First-principles data

orthorhombic GeS (Pnma) / r2SCAN+rVV10 / volume of the conventional unit cell (8 atoms): 168.6 Å³ / volume per atom: 21.07 Å³
Cs₂AgI (No. 160) / DFT-PBEsol / volume of the conventional unit cell (hexagonal axes): 644.5 Å³ / number of formula units Z: 3
YZr₂NbO₈ (No. 42) / DFT-r2SCAN / volume of the conventional unit cell (48 atoms): 567.4 Å³ / volume per atom: 11.82 Å³
KLaNiN₂ (No. 12) / DFT-r2SCAN / volume of the conventional unit cell: 2376 Å³ / number of atoms in the cell: 120
Sc₃Fe₂Si₃ (No. 63) / DFT-r2SCAN / volume of the conventional unit cell: 512.3 Å³ / number of formula units Z: 4 / volume per atom: 16.01 Å³
SrAu (No. 225) / DFT-r2SCAN / volume of the conventional unit cell: 255.9 Å³ / number of atoms in the cell: 8
AgCoSi₂O₆ (No. 15) / PBE+U / volume of the conventional unit cell: 469.2 Å³ / number of atoms in the cell: 40
Li₂Ca₂Mg₁₅ (No. 166) / DFT-r2SCAN / volume of the conventional unit cell (hexagonal axes): 1422 Å³ / number of atoms in the cell: 57
CaZnSi₂ (No. 63) / DFT-r2SCAN / volume of the conventional unit cell: 304.2 Å³ / number of atoms in the cell: 16 / volume per atom: 19.01 Å³
BaAuGa₃ (No. 63) / DFT-r2SCAN / volume of the conventional unit cell: 448.6 Å³ / number of formula units Z: 4
Cr5B4 (P-4m2) / DFT-r2SCAN / volume of the conventional unit cell: 626.4 Å³ / number of atoms in the cell: 72 / volume per atom: 8.700 Å³
Sc₂WO₆ (No. 60) / DFT-r2SCAN / volume of the conventional unit cell (36 atoms): 415.1 Å³ / volume per atom: 11.53 Å³
TiCoSi (No. 62) / DFT-PBE / volume of the conventional unit cell: 156.3 Å³ / number of formula units Z: 4
ZnPb₄SSe₄ (No. 87) / DFT-r2SCAN / volume of the conventional unit cell: 539.3 Å³ / number of atoms in the cell: 20 / volume per atom: 26.97 Å³
CaBrCl (calcium bromide chloride) (No. 10) / DFT-PBE / volume of the conventional unit cell: 211.0 Å³ / number of formula units Z: 2
B₂O₃ (boric oxide) (No. 118) / DFT-HSE06 / volume of the conventional unit cell: 261.6 Å³ / number of atoms in the cell: 20 / volume per atom: 13.08 Å³
CoPS₃ (cobalt thiophosphate) (No. 12) / rev-vdW-DF2 / volume of the conventional unit cell: 346.4 Å³ / number of atoms in the cell: 20
Mg₂ZnWN₄ (No. 31) / r2SCAN+rVV10 / volume of the conventional unit cell: 200.6 Å³ / number of atoms in the cell: 16 / volume per atom: 12.54 Å³
Hf2Zr2NbN5 (I4/mmm) / PET-OMAD-S (machine-learned potential) / volume of the conventional unit cell (20 atoms): 227.3 Å³ / volume per atom: 11.36 Å³
CdCl2 (R-3m) / PBE+D3(BJ) / volume of the conventional unit cell (hexagonal axes, Z = 3): 224.7 Å³
PtNiGeSi (No. 31) / optB86b-vdW / volume of the conventional unit cell: 116.4 Å³ / number of formula units Z: 2
CrRh (Pmma) / DFT-r2SCAN / volume of the conventional unit cell (Z = 2): 53.96 Å³
LiPb2ReO6 (Fm-3m) / MACE-MPA-0 (machine-learned potential) / volume of the conventional unit cell (Z = 4): 515.6 Å³ / volume per atom: 12.89 Å³
SrPb (No. 63) / DFT-r2SCAN / volume of the conventional unit cell (8 atoms): 292.2 Å³